DFT results

DFT (r2SCAN) run on wurtzite-stannite copper zinc germanium sulfide (Pmn21, No. 31), neutral sulfur vacancy, Wyckoff position 2a at (0, 0.34, 0.87), S-rich limit finished: energy of formation with atoms fixed at their unrelaxed positions = 3.21 eV, Δμ_tot = 0.0 μ_B